| formula | functional | interfacial energy γ [J/m^2] |
|---|---|---|
| Ti5Si3 on CdSe(000-1) | r2SCAN | -0.113 |
| CoSi on Si(100), with Ti segregated at the interface | r2SCAN | 1.22 |
| LaIr5 on Ge(100) | r2SCAN | -0.70 |
| PdSb2 on α-Ga2O3(0001) | r2SCAN | 1.54 |